First-principles data

tetragonal HfTiGe2O8 (I-4, no. 82) was studied in HSE, where its computed band gap equals 4.33 eV.
Within SCAN+rVV10, tetragonal Ru2Ir9Co (P4/mmm, no. 123) is found to have a computed band gap of 0.00 eV.
Within HSE, tetragonal YSbS (I4/mmm, no. 139) is found to have a computed band gap of 0.00 eV.
rhombohedral CrSnSe3 (R-3, no. 148) was studied in HSE, where its computed band gap equals 0.90 eV.
Within LDA, Hf2Pt3S5Se5 (P3m1) is found to have a computed band gap of 0.18 eV.
Within r2SCAN+U, tetragonal Cs2BaNp2O7 (I4/mmm, no. 139) is found to have a computed band gap of 1.30 eV.
Sr2CaPaO6 (P21/c) was studied in r²SCAN, where its computed band gap equals 0.00 eV.
rhombohedral Sb8S9 (R-3m, no. 166) (uniaxial strain ε = -0.8% along [1-100]) was studied in rev-vdW-DF2, where its computed band gap equals 0.00 eV.